Calculated properties

r2SCAN meta-GGA run on LiSrN (space group P42/mmc) finished: magnetic moment = 0.00 μB per formula unit
r2SCAN+rVV10 run on tetragonal Ba3GeO (space group P4_2/nmc) finished: net moment = 0.00 μB/formula unit
r2SCAN meta-GGA run on KTi3Bi5 (space group P6/mmm) finished: magnetic moment = 0.00 μB per formula unit
r2SCAN+U run on tetragonal V4Hf3O16 (space group I-42d) finished: total magnetic moment = 0.00 μB/formula unit
r2SCAN meta-GGA run on rhombohedral Cr3Cu2GeS8 (space group R-3m) finished: total magnetic moment = 0.00 μB per formula unit
DFT-LDA run on cubic AlFeMnNb (space group F-43m) finished: magnetic moment = 0.88 μB/formula unit
r2SCAN+rVV10 run on tetragonal Ag3Pd2Li (space group P4/mmm) finished: total magnetic moment = 0.00 μB per formula unit
HSE06 hybrid DFT run on monoclinic Nb3Ti6AgO20 (space group C2) finished: total magnetic moment = 0.00 μB per formula unit
r2SCAN+rVV10 run on hexagonal HfMg2B6 (space group P6/mmm) finished: total spin moment per formula unit = 0.00 μB
r2SCAN meta-GGA run on CaZrV2O8 (space group I-4m2) finished: net magnetic moment = 0.00 μB per formula unit
r2SCAN+rVV10 run on monoclinic HfYLaSe5 (space group P2_1/m) finished: magnetic moment = 0.00 μB per formula unit
r2SCAN+rVV10 run on monoclinic bismuth diselenide (BiSe2) (space group C2/m) finished: total magnetic moment per formula unit = 0.00 μB